Computed values

Compound  Symmetry  Case  Theory  Hole mass (harmonic mean over directions) [m_e]
orthorhombic Y2ScInN4  Pmmm, no. 47  shear strain of +6.75% between the [100] and [010] directions  DFT-PBEsol  0.309